At the DFT (r2SCAN) level, tetragonal NiTi<sub>4</sub>Zn in No. 123 shows a cell volume of 91.56 Å³ and a number of formula units Z of 1. According to rev-vdW-DF2, trigonal ordered WTe<sub>1.5</sub>Se<sub>0.5</sub> in No. 156 has a cell volume of 145.9 Å³, a number of atoms in the cell of 6 and a volume per atom of 24.31 Å³.